Computed values

rhombohedral K1 O8 S2 V1 in R-3; r2SCAN with spin–orbit coupling; orbital moments (spins along c, V): -0.028 μB; orbital moments (spins along a, V): -0.035 μB
tungstenite (tungsten(IV) sulfide) in P63/mmc, complex of O at the S position and Nb at the W position (OS–NbW); HSE; binding energy (positive if they attract) (Fermi level at the valence band's top): 0.19 eV; binding energy (positive if they attract) (Fermi level at mid-gap): 0.19 eV; binding energy (positive if they attract) (Fermi level at the conduction band's bottom): 0.19 eV; binding energy (positive if they attract) (between neutral defects): 0.19 eV
Sr2Sb2O7 in Imma, -1.6% biaxial strain in the (001) plane; r²SCAN; lowest optical phonon at the zone centre (negative if imaginary): 55.71 cm⁻¹; mean electronic relative permittivity: 3.653; long-wavelength refractive index (mean over directions): 1.911
rhombohedral Ga2 I6 In1 Y1 in R3; r2SCAN+rVV10; volume: 41 Å³ per atom